Calculated properties

At the r2SCAN meta-GGA level, Mn5Ru (space group Amm2) shows an atomic volume of 11.0 Å³ per atom. At the r²SCAN+rVV10 level, K₆InS₄ (space group P6₃mc, #186) shows an electron count per formula unit in the interstitial region of 0.24. According to r2SCAN meta-GGA, FeB₄ (space group Immm, #71) has a lowest zone-centre optic mode frequency (negative when imaginary) of 397.5 cm-1. According to r2SCAN meta-GGA, Sr₂Pb₂HoCu₃O₈ (space group P4/mmm, #123) has a density of states effective mass for electrons of 1.5 mₑ, a CB effective density of states at 300 K of 4.8e+19 per cm³, an energy of the next same-spin conduction band above the lowest conduction band of 0.00 eV, an effective mass (holes) of 0.58 mₑ, a hole density-of-states effective mass of 2.7 mₑ and a hole effective density of states (Nv) at 300 K of 1.1e+20 per cm³. According to HSE06 hybrid DFT, Na₃Ba₂NbP₄ (space group Cmc2₁, #36) has an atomic volume of 28.4 Å³ per atom. According to r²SCAN+rVV10, Bi8ReAs7S24 (space group P1) has a crystal density of 5.55 g/cm³, an energy relative to competing phases of 98 meV per atom and a cohesive energy of the solid of 3.34 eV per atom. At the r²SCAN+rVV10 level, Ca4PBr5 (space group C2/m) shows an electron mass parallel to the b-axis of 0.35 mₑ, an electron effective mass along the c axis of 0.44 mₑ and an electron effective mass perpendicular to the bc plane of 3.9 mₑ. According to r²SCAN+U, MgFe₂O₄ (space group Cmcm, #63) (remark: without LO-TO splitting) has a highest-frequency Γ mode without LO–TO splitting of 678 cm-1. At the r²SCAN with HSE06 band edges level, a C(P) center in RbNaZn₂P₂ (space group P3̄m1, #164) (under the most favorable growth conditions for the defect) shows a formation energy in the +1 charge state with the Fermi level at the valence band maximum of 3.51 eV, a formation energy in the 0 charge state with the Fermi level at the valence band maximum of 3.08 eV and a formation energy in the -1 charge state with the Fermi level at the valence band maximum of 3.47 eV. According to r2SCAN meta-GGA, Rh₇PtGa₄ (space group P1̄, #2) has a number of electrons in occupied 4d states per Rh atom of 8.3, a Rh 4d-band center vs. E_F (occupied states) of -2.63 eV, a number of electrons in occupied 5d states per Pt atom of 8.9, a Pt 5d-band center vs. E_F (occupied states) of -3.85 eV, a number of electrons in occupied 4s states per Ga atom of 1.0 and a Ga 4s-band center vs. E_F (occupied states) of -7.44 eV. At the r²SCAN+U level, BaNiRu₂O₈ (space group C2/m, #12) shows a max. atomic-sphere spin moment m_s of 1.58 μ_B. At the r²SCAN+rVV10 with HSE06 band edges level, a Hg(Se) center in cinnabar-type HgSe (under the most favorable growth conditions for the defect) shows a formation energy in the +2 charge state with the Fermi level at the valence band maximum of -0.67 eV, a formation energy in the +1 charge state with the Fermi level at the valence band maximum of 0.23 eV and a formation energy in the 0 charge state with the Fermi level at the valence band maximum of 1.16 eV. At the r2SCAN meta-GGA level, Ta3V7Si6 (space group P-62m) shows a total spin magnetic moment with spin-orbit coupling of 3.13 μB per formula unit. According to r2SCAN meta-GGA, AlGaAs₂(001) contacted by Pt₂Ge has a specific interface energy γ_i of 0.228 J m-2. According to PBE+U, Ni2SiO4 (space group Fd-3m) (remark: in its own antiferromagnetic order) has a net magnetic moment μ of 0.00 μB per atom. At the r²SCAN+rVV10 with HSE06 band edges level, an O(Sb) center in Ba₂ZnSb₂ (space group Ibam, #72) (under the most favorable growth conditions for the defect) (remark: further charges may be stable) shows a formation energy in the +1 charge state with the Fermi level at the valence band maximum of 1.67 eV, a formation energy in the 0 charge state with the Fermi level at the valence band maximum of 2.18 eV and a formation energy in the -1 charge state with the Fermi level at the valence band maximum of 2.67 eV.